- HfBeB (P-6m2): PBE volume 11 Å³ per atom
- Y<sub>2</sub>HfO<sub>5</sub> (#9): HSE06 formation energy -3.6 eV per atom
- NbWC (#160): r²SCAN shear modulus 70 GPa, Young's modulus 194 GPa
- ordered Ge<sub>0.75</sub>Si<sub>0.25</sub> (#115), -1.5% biaxial strain parallel to (001): r²SCAN energy relative to the unstrained cell 4.820 meV/atom, mean in-plane stress, positive in tension -2.408 GPa
- TiVGeC (#186): r²SCAN density 6.10 g/cm³, energy above competing phases 11 meV/atom, cohesive energy 5.92 eV/atom, states at Fermi level 0.43 per eV per atom
- CsNbN2 (I-42d): r²SCAN density 4.97 g/cm³, energy above competing phases -239 meV/atom, cohesive energy 5.19 eV/atom
- Li4HI3 (Pm-3m): vdW-DF-cx (remark: doubtful: the cell and its end members may not have kept one structure) energy of mixing from LiH and LiI in the Fm-3m structure 180.1 meV/atom
- CsCaCoH6 (F-43m): r²SCAN formation energy -0.3 eV per atom
- Rb<sub>2</sub>W<sub>4</sub>O<sub>13</sub> (#1): r²SCAN static dielectric constant 28
- PtRhSBr5 (P-1): HSE06 calculated least direct gap 1.85 eV
- ordered Hg<sub>0.25</sub>Cd<sub>0.75</sub>S<sub>0.75</sub>Se<sub>0.25</sub> (#156): PBEsol electron effective mass 0.05 electron masses
- ordered Sn<sub>0.25</sub>Si<sub>0.75</sub>O<sub>2</sub> (#65), +1.2% strain applied along the [100] axis: PET-MAD-S 1.6 (machine-learned potential) energy relative to the unstrained cell 1.839 meV/atom, uniaxial stress, positive in tension 5.534 GPa